{"formula": "monoclinic SbSeCl", "sg": "C2/m", "xc": "HSE06+D3", "unit-cell volume (12 atoms) [Å³]": 339.0}
{"formula": "Pt", "sg": "Fm-3m", "xc": "r2SCAN", "unit-cell volume (4 atoms) [Å³]": 61.31}
{"formula": "monoclinic CoPt₂PdSi₄", "sg": "Pm", "xc": "PBE", "unit-cell volume (Z = 1) [Å³]": 114.6, "volume per atom [Å³]": 14.32}
{"formula": "Ni2ZrAl", "sg": "Fm-3m", "xc": "r2SCAN+D3", "unit-cell volume [Å³]": 221.8, "number of atoms in the cell": 16}
{"formula": "orthorhombic Sc₃Ni₄Ge₄", "sg": "Immm", "xc": "r2SCAN", "unit-cell volume (22 atoms) [Å³]": 328.2}
{"formula": "cubic NaCaP", "sg": "F4̄3m", "xc": "LDA", "unit-cell volume (12 atoms) [Å³]": 290.2}
{"formula": "wurtzite indium nitride", "xc": "PET-OMAD-S (machine-learned potential)", "unit-cell volume (Z = 2) [Å³]": 62.12}
{"formula": "hexagonal ScNb₃Zr₂", "sg": "P6̄2m", "xc": "r2SCAN", "unit-cell volume [Å³]": 124.0, "number of formula units Z": 1}
{"formula": "α-lithium aluminate", "sg": "R3̄m", "xc": "PBE", "unit-cell volume (hexagonal axes) [Å³]": 99.57, "number of formula units Z": 3}
{"formula": "orthorhombic KYCuO₃", "sg": "Imm2", "xc": "SevenNet-0 (machine-learned potential)", "unit-cell volume (12 atoms) [Å³]": 166.5, "volume per atom [Å³]": 13.87}
{"formula": "monoclinic LiO₈", "sg": "Cm", "xc": "PBEsol", "unit-cell volume [Å³]": 188.3, "number of atoms in the cell": 18}
{"formula": "orthorhombic Na₄Br₂IClF₄", "sg": "Amm2", "xc": "r2SCAN+SOC", "unit-cell volume [Å³]": 489.4, "number of formula units Z": 2, "volume per atom [Å³]": 20.39}
{"formula": "trigonal TiWN", "sg": "P3m1", "xc": "SevenNet-0 (machine-learned potential)", "unit-cell volume (3 atoms) [Å³]": 35.84}
{"formula": "triclinic CsGe₂Br₅", "sg": "P1", "xc": "HSEsol", "unit-cell volume [Å³]": 274.8, "number of formula units Z": 1, "volume per atom [Å³]": 34.35}
{"formula": "Mg4ScZn5", "sg": "P4/mmm", "xc": "r2SCAN", "unit-cell volume (10 atoms) [Å³]": 175.1}
{"formula": "orthorhombic Au₂Al", "sg": "Cmc2₁", "xc": "r2SCAN", "unit-cell volume [Å³]": 402.8, "number of atoms in the cell": 24}
{"formula": "In2Ga3P3S3", "sg": "Pmm2", "xc": "HSE06", "unit-cell volume (11 atoms) [Å³]": 257.3}
{"formula": "orthorhombic TaNbMo", "sg": "Fmm2", "xc": "r2SCAN", "unit-cell volume [Å³]": 205.8, "number of atoms in the cell": 12, "volume per atom [Å³]": 17.15}
{"formula": "orthorhombic CsKTeS₂", "sg": "Cmc2₁", "xc": "r2SCAN+rVV10", "unit-cell volume (20 atoms) [Å³]": 647.4, "volume per atom [Å³]": 32.37}
{"formula": "tetragonal NiPt₄", "sg": "I4/m", "xc": "r2SCAN", "unit-cell volume [Å³]": 145.4, "number of formula units Z": 2}
{"formula": "rock-salt magnesium selenide", "sg": "Fm3̄m", "xc": "HSE06+D3", "unit-cell volume (8 atoms) [Å³]": 159.4, "volume per atom [Å³]": 19.93}
{"formula": "monoclinic Hg₃TeS₂", "sg": "Cc", "xc": "r2SCAN+rVV10", "unit-cell volume (24 atoms) [Å³]": 680.4}
{"formula": "tetragonal KScSe₂", "sg": "P4/mbm", "xc": "MS1", "unit-cell volume (8 atoms) [Å³]": 237.4}
{"formula": "GaInPSb", "sg": "R3m", "xc": "PBE", "unit-cell volume (hexagonal axes) [Å³]": 342.2, "number of formula units Z": 3, "volume per atom [Å³]": 28.52}
{"formula": "tetragonal SnCd₃S₄", "sg": "I4̄2m", "xc": "LDA", "unit-cell volume [Å³]": 416.9, "number of formula units Z": 2}
{"formula": "zirconium carbosulfide MAX phase", "sg": "P6₃/mmc", "xc": "r2SCAN", "unit-cell volume [Å³]": 124.1, "number of formula units Z": 2}
{"formula": "orthorhombic SnGeO₄", "sg": "F222", "xc": "PET-OMat-S (machine-learned potential)", "unit-cell volume [Å³]": 301.3, "number of formula units Z": 4, "volume per atom [Å³]": 12.55}
{"formula": "Ga5AlN5As", "sg": "P3m1", "xc": "MS0", "unit-cell volume [Å³]": 154.1, "number of formula units Z": 1}
{"formula": "tetragonal PbHg₂ZnTe₄", "sg": "P4̄m2", "xc": "HSE06", "unit-cell volume (8 atoms) [Å³]": 291.7, "volume per atom [Å³]": 36.46}
{"formula": "tetragonal aluminum antimonide", "sg": "P4/mmm", "xc": "PBE", "unit-cell volume (6 atoms) [Å³]": 147.3, "volume per atom [Å³]": 24.55}
{"formula": "orthorhombic LaZrGe", "sg": "Fmmm", "xc": "MACE-MPA-0 (machine-learned potential)", "unit-cell volume [Å³]": 618.8, "number of atoms in the cell": 24, "volume per atom [Å³]": 25.78}
{"formula": "cubic GeC₇", "sg": "P4̄3m", "xc": "PBE", "unit-cell volume [Å³]": 58.11, "number of atoms in the cell": 8}